The (10-11) facet of hexagonal cesium nickel tribromide (No. 194) (0.5 Br (out of 2 Br) termination above a half-occupied layer of Ni, 1.5 Br (out of 2 Br) and CsBr) was studied in r²SCAN+U+rVV10, where its energy of filled surface states above the top of the valence band equals 0.35 eV, its surface LUMO depth below the bulk conduction band minimum equals 0.26 eV and its mean of the two principal surface stresses (tension positive) equals 0.1 N/m.